Computed values

tetragonal Cu2TlSe2 [I4/mmm]
functional: r2SCAN with the coupling to phonons
linear specific heat coefficient at the r2SCAN level: 6.49 mJ/(mol K²)

Dy2Pd2Ga [C2/c]
functional: r2SCAN with the coupling to phonons
linear specific heat coefficient at the r2SCAN level: 9.26 mJ/(mol K²)

orthorhombic ZrHfO [Pmn21]
functional: r2SCAN with the coupling to phonons
linear specific heat coefficient at the r2SCAN level: 2.55 mJ/(mol K²)

rhombohedral NbTi2CN2 [R3m]
functional: r2SCAN with the coupling to phonons
linear specific heat coefficient at the r2SCAN level: 6.20 mJ/(mol K²)

hexagonal Al2Li [P63/mmc]
functional: r2SCAN with the coupling to phonons
linear specific heat coefficient at the r2SCAN level: 2.99 mJ/(mol K²)

hexagonal Hf4AlN3 [P63/mmc]
functional: r2SCAN with the coupling to phonons
linear specific heat coefficient at the r2SCAN level: 5.85 mJ/(mol K²)

Zr2CO [I41/amd]
functional: r2SCAN with the coupling to phonons
linear specific heat coefficient at the r2SCAN level: 4.82 mJ/(mol K²)

ZrTi3N4 [R-3m]
functional: r2SCAN with the coupling to phonons
linear specific heat coefficient at the r2SCAN level: 13.16 mJ/(mol K²)